DFT results

1. orthorhombic germanium monosulfide [Pnma]: rev-vdW-DF2 unit cell volume 166.6 Å³, number of atoms in the cell 8
2. Ag5AsO4 [I-4]: r²SCAN unit cell volume 305.4 Å³, number of formula units Z 2
3. Hg₂Pb₃S₃Se₂ [Imm2]: GGA-PBEsol unit cell volume 490.9 Å³, number of formula units Z 2
4. MgCu₂SbS₄ [I4̄2m]: PET-OMat-S (machine-learned potential) unit cell volume (16 atoms) 347.0 Å³